α-PbO2-type O2Sn | rigid-ion Morse (force field) | cell volume (12 atoms) 142.2 Å³
2H-S2W | PET-OMAD-S+D3(BJ) (machine-learned potential) | cell volume 99.16 Å³ | number of atoms in the cell 6 | volume per atom 16.53 Å³
IrPtSn2 (Pmma, #51) | r2SCAN meta-GGA | cell volume 159.0 Å³ | number of formula units Z 2
AgIrS2 (R-3m, #166) | PET-OMat-S (machine-learned potential) | cell volume (hexagonal axes) 240.3 Å³ | number of atoms in the cell 12